Calculated properties

| compound | symmetry | case | functional | remark | result |
|---|---|---|---|---|---|
| zinc-blende GeSi | F-43m | Gd dopant on a Si site (Gd_Si) | r²SCAN with HSE06 band edges | - | emission width at 300 K (hole capture at charge -1) 0.28 eV |
| TiBa4Sb4 | P42/nmc | Cr dopant on a Ti site (Cr_Ti) | r²SCAN+rVV10 with HSE06 band edges | further charges may be stable | emission width at 300 K (hole capture at charge -1) 0.24 eV |
| Ca3Ti2O7 | Cmc21 | Al on Ti's site | r²SCAN with HSE06 band edges | - | emission width at 300 K (electron capture at charge 0) 0.69 eV |
| BaPd2S4 | P21/m | Cl on S's site, site 2e at 0.8 0.25 0.51 | r²SCAN with HSE06 band edges | - | emission width at 300 K (electron capture at charge +1) 0.37 eV |
| Na2Ba2UO2S4 | P-1 | O on S's site, site 2i at 0.1 0.2 0.62 | r²SCAN with HSE06 band edges | - | emission width at 300 K (electron capture at charge +1) 0.47 eV |
| MgBaTe2 | Pnma | interstitial Te (Te_i) | r²SCAN+rVV10 with HSE06 band edges | further charges may be stable | emission width at 300 K (hole capture at charge -1) 0.45 eV |
| Ga4Sb3As | I-42m | Sb-on-Ga antisite (Sb_Ga) | r²SCAN+rVV10 with HSE06 band edges | - | emission width at 300 K (electron capture at charge +2) 0.21 eV |
| Nb3TaLi4O12 | R3 | Cr dopant on a Li site (Cr_Li), position 3a, x/a = 0, y/b = 0, z/c = 0.5 | r²SCAN with HSE06 band edges | further charges may be stable | emission width at 300 K (electron capture at charge +3) 0.67 eV |
| SrZrP2O8 | P-1 | Li dopant on a Sr site (Li_Sr) | r²SCAN with HSE06 band edges | further charges may be stable | emission width at 300 K (electron capture at charge 0) 0.86 eV |
| zinc(II) bromide (ZnBr2) | I41/acd | Br monovacancy (V_Br), 32g (0.01, -0.0, 0.88) | r²SCAN+rVV10 with HSE06 band edges | - | emission width at 300 K (hole capture at charge -1) 0.48 eV |
| ZnGaAlO4 | Imma | O vacancy, site 8i at 0.23 0.25 0.02 | r²SCAN with HSE06 band edges | further charges may be stable | emission width at 300 K (hole capture at charge +1) 0.67 eV |
| CdErCsTe3 | Cmcm | F dopant on a Te site (F_Te), 8f site at (0, 0.38, 0.54) | r²SCAN+rVV10 with HSE06 band edges | further charges may be stable | emission width at 300 K (hole capture at charge -1) 0.46 eV |
| ZnCdMg2Se4 | I-42m | Li dopant on a Mg site (Li_Mg) | r²SCAN+rVV10 with HSE06 band edges | further charges may be stable | emission width at 300 K (electron capture at charge 0) 0.40 eV |
| alpha-bismuth sesquioxide | P21/c | O monovacancy (V_O), at (0.28, 0.2, 0.21) on a 4e lattice site | r²SCAN with HSE06 band edges | further charges may be stable | emission width at 300 K (hole capture at charge 0) 0.49 eV |
| Sr2OCN2 | R-3m | N-on-O antisite (N_O) | r²SCAN with HSE06 band edges | - | emission width at 300 K (electron capture at charge 0) 0.53 eV |
| Al4BaS7 | Pmn21 | Si dopant on an Al site (Si_Al), Wyckoff position 4b at (0.12, 0.67, 0.4) | r²SCAN with HSE06 band edges | - | emission width at 300 K (hole capture at charge 0) 0.68 eV |
| La2SiO4Se | Pbcm | Se monovacancy (V_Se) | r²SCAN with HSE06 band edges | further charges may be stable | emission width at 300 K (hole capture at charge +1) 0.47 eV |
| hafnium trisulphide (HfS3) | P21/m | Hf monovacancy (V_Hf) | r²SCAN+rVV10 with HSE06 band edges | - | emission width at 300 K (hole capture at charge -2) 0.24 eV |
| gallium monoarsenide (GaAs) | - | Ru interstitial defect (Ru_i) | DD-RSH-CAM | - | emission width at 300 K (electron capture at charge +2) 0.24 eV |
| zirconium trisulphide (ZrS3) | P21/m | P dopant on a S site (P_S), at (0.03, 0.25, 0.83) on a 2e lattice site | r²SCAN+rVV10 with HSE06 band edges | - | emission width at 300 K (hole capture at charge -1) 0.30 eV |
| 4H-SnS2 | P63mc | S vacancy, site 2a at 0 0 0.12 | r²SCAN+rVV10 with HSE06 band edges | further charges may be stable | emission width at 300 K (hole capture at charge +1) 0.45 eV |
| Ba3P2Se8 | P21/c | K dopant on a Ba site (K_Ba), at (0.42, 0.52, 0.33) on a 4e lattice site | r²SCAN+rVV10 with HSE06 band edges | further charges may be stable | emission width at 300 K (electron capture at charge 0) 0.37 eV |
| GaSr2BaO4F | I4/mcm | O monovacancy (V_O) | r²SCAN with HSE06 band edges | further charges may be stable | emission width at 300 K (electron capture at charge +1) 0.65 eV |
| 4H-SiC | P63mc | Zn on C's site, site 2b at 1/3 2/3 0.44 | DD-RSH-CAM | further charges may be stable | emission width at 300 K (hole capture at charge 0) 0.39 eV |
| Al2InP3 | Cc | O dopant on a P site (O_P), position 4a, x/a = 0.14, y/b = 0.09, z/c = 0.39 | r²SCAN with HSE06 band edges | further charges may be stable | emission width at 300 K (hole capture at charge -1) 0.37 eV |
| calcite-type scandium orthoborate | - | Ge dopant on a B site (Ge_B) | r²SCAN with HSE06 band edges | further charges may be stable | emission width at 300 K (hole capture at charge -1) 0.78 eV |
| scheelite zirconium orthogermanate | - | Nb dopant on a Zr site (Nb_Zr) | r²SCAN with HSE06 band edges | - | emission width at 300 K (hole capture at charge 0) 0.62 eV |
| Mg3CaSiN4 | I41/a | Al dopant on a Mg site (Al_Mg), 16f site at (0.03, 0.09, 0.56) | r²SCAN with HSE06 band edges | - | emission width at 300 K (hole capture at charge 0) 0.63 eV |
| calcium ferrite-type magnesium aluminium oxide | Pnma | N dopant on an O site (N_O), Wyckoff site 4c, atomic coordinates 0.3, 0.25, 0.83 | r²SCAN with HSE06 band edges | - | emission width at 300 K (electron capture at charge 0) 0.87 eV |
| Mg2PN3 | Cmc21 | S on N's site, site 8b at 0.14 0.2 0.55 | r²SCAN with HSE06 band edges | - | emission width at 300 K (hole capture at charge -1) 0.77 eV |
| Mg3N2 | Ia-3 | Mg vacancy | r²SCAN with HSE06 band edges | - | emission width at 300 K (electron capture at charge -1) 0.48 eV |
| Ba4Sb6O19 | I23 | Si dopant on a Sb site (Si_Sb) | r²SCAN with HSE06 band edges | further charges may be stable | emission width at 300 K (electron capture at charge 0) 0.51 eV |